Calculated properties

ScAlO3 in R3c by DFT-LDA -> cell volume (hexagonal axes) 285.0 Å³, number of atoms in the cell 30
Pt2Te in P63/mmc by GGA-PBEsol -> conventional cell volume 115.0 Å³, number of formula units Z 2
TiRu2Al3 in P4/mmm by rSCAN -> unit cell volume 85.62 Å³, number of atoms in the cell 6
K3FeO5 in I4/mcm by r2SCAN+U -> volume of the conventional unit cell (36 atoms) 606.2 Å³